Computed values

formula; symmetry; functional; remark; result
Cs3Co2O5; Pm; r²SCAN+U; the magnetic order is undecided; net magnetic moment 1.0 μB per formula unit
GaMn₂CrN; No. 123; DFT (PBE); other calculations of this phase find no net moment; net magnetic moment 2.24 μB/formula unit
KAcS2; Fd-3m; r²SCAN+rVV10; -; magnetic moment 0.00 μB/formula unit
τ-Al₂Co₂₁B₆; -; r2SCAN meta-GGA; -; total spin moment per formula unit 26.04 μB
A15 IrTi₃; No. 223; DFT-LDA; -; net magnetic moment per formula unit 0.00 μB
Ir₆RhFe₅; No. 65; r2SCAN meta-GGA; -; net magnetic moment 0.00 μB/formula unit
Ti₂F; No. 166; r2SCAN meta-GGA; the magnetic order is undecided; total spin moment 0.00 μB/formula unit
TiVSn2O8; Immm; PBEsol+SOC; another spin order may be lower; net moment per formula unit 1.00 μB
MnHfTe₄; No. 164; rev-vdW-DF2; another spin order may be lower; total spin moment 2.78 μB per formula unit
Fe₃S₄; No. 176; HSE12; another spin order may be lower; total magnetic moment per formula unit 14.0 μB
PdCo₅; No. 164; HISS; doubtful: the cells may be in different spin or electronic states, so their differences needn't come from the stated change; magnetic moment 10.05 μB per formula unit
HfPS; No. 12; HSE06 hybrid DFT; -; total spin moment 0.00 μB/formula unit